EuRh₂P₂ (No. 139) | r2SCAN+U | paramagnetic Curie temperature θ_p: -35 K